Crystal, Space group, System, Functional, Lowest optical phonon frequency at Γ (imaginary shown as negative) [1/cm]
Ag2HfSe3, Imm2, -, rev-vdW-DF2, 25.80
Ca2AsPS6, R3, "(0001) biaxial strain, ε = +0.5%", HSE06+D3, 35.18